Formula; Space group; Functional; Remark; Result
titanium iron germanide (Ti2FeGe2); No. 127; DFT (r2SCAN); -; "unit cell volume 150.3 Å³; number of atoms in the cell 10"
CaSb2O4; No. 12; DFT (r2SCAN); doubtful: it relaxed to a cell whose proportions differ from the given one's by over 8%; "volume of the conventional unit cell (14 atoms) 234.7 Å³; volume per atom 16.77 Å³"
Mo5S3Se7; Cm; r²SCAN+D3(BJ); -; unit cell volume (30 atoms) 591.4 Å³
sodium potassium chloride (NaKCl2); No. 166; DFT (PBE); -; "unit cell volume (hexagonal axes, 12 atoms) 330.3 Å³; volume per atom 27.53 Å³"